ZrPtPd2 (space group Cmcm, #63) was studied in SOGGA, where its volume of the conventional unit cell (16 atoms) equals 249.5 Å³.
Within r2SCAN meta-GGA, Sc3BC3 (space group Cmcm) is found to have a unit cell volume of 344.7 Å³, a number of formula units Z of 4 and a volume per atom of 12.31 Å³.
Within r2SCAN+rVV10, SiSe3 (space group P2_1, #4) is found to have a volume of the unit cell (Z = 4) of 475.0 Å³ and a volume per atom of 29.69 Å³.
Within HSE06 hybrid DFT, wurtzite SiGe is found to have a unit cell volume of 85.47 Å³, a number of formula units Z of 2 and a volume per atom of 21.37 Å³.
AgCo2O4 (space group P2/m, #10) was studied in r2SCAN+U, where its conventional cell volume (Z = 1) equals 84.14 Å³.
MoSi (space group Pnma) was studied in PET-OMAD-S (machine-learned potential), where its unit cell volume equals 117.5 Å³ and its number of formula units Z equals 4.
Within HSE06+D3, Ba4LaAsS4 (space group I4/m, #87) is found to have a unit cell volume of 613.8 Å³ and a number of formula units Z of 2.
Ni3Au3Sn2 (space group Amm2, #38) was studied in vdW-DF-cx, where its volume of the unit cell equals 252.4 Å³ and its number of formula units Z equals 2.
Hf5Cd4Al (space group P4/mmm, #123) was studied in r2SCAN meta-GGA, where its unit-cell volume equals 203.0 Å³, its number of atoms in the cell equals 10 and its volume per atom equals 20.30 Å³.
Ag2CuAl9 (space group P-3m1) was studied in r2SCAN-L, where its conventional cell volume (12 atoms) equals 190.7 Å³ and its volume per atom equals 15.89 Å³.
Within GGA-PBEsol, MgCu4O5 (space group I-4m2, #119) is found to have a unit cell volume (Z = 2) of 224.2 Å³.
Within PET-OMAD-S (machine-learned potential), SnOS (space group P2_13, #198) is found to have a volume of the conventional unit cell (12 atoms) of 187.0 Å³.
Within r2SCAN+rVV10, Ba2HfTiO6 (space group Fm-3m, #225) is found to have a volume of the unit cell of 539.5 Å³ and a number of formula units Z of 4.
Within r2SCAN meta-GGA, MgNiGeO4 (space group Imma) is found to have a volume of the conventional unit cell (Z = 4) of 287.3 Å³.
PbSiGe2 (space group Amm2, #38) was studied in PET-MAD-S 1.6 (machine-learned potential), where its unit-cell volume (16 atoms) equals 422.9 Å³ and its volume per atom equals 26.43 Å³.
ZrS2I2 (space group P-1) was studied in HSE06+D3, where its unit cell volume equals 317.5 Å³ and its number of formula units Z equals 2.